Simulation summary

Crystal; Symmetry; Functional; Calculated band gap in one spin channel [eV]
Mn6(P3O10)(P2O7)2; P21/m; HSE06; 7.08
Sr2ZnTaO6; C2/m; HSE06; 6.20
CsMnZrS3; Cmcm; HSE06; 2.02
Rb2Cr3MoF12; C2/m; HSE06; 4.22